HSE06 + SOC gives GaAs/AlAs, strained to GaAs (001) a conduction band step from GaAs to AlAs of 0.0801 eV, a valence band step from AlAs to GaAs of 0.587 eV, a theoretical band gap Eg of GaAs of 1.30 eV and a theoretical band gap Eg of AlAs of 1.97 eV. Experimentally, the interface of GaAs with AlAs has a conduction band offset of 0.29 eV (AlAs's edge is the higher, 300 K) and a valence band offset of 0.45 eV (in size).
DFT-r2SCAN predicts that ZnHf(SO4)3 (R3c) has a distance between the nearest sulfur and oxygen atoms of 1.44 angstrom, a distance between the nearest hafnium and oxygen atoms of 2.05 angstrom and a distance between the nearest zinc and oxygen atoms of 2.05 angstrom.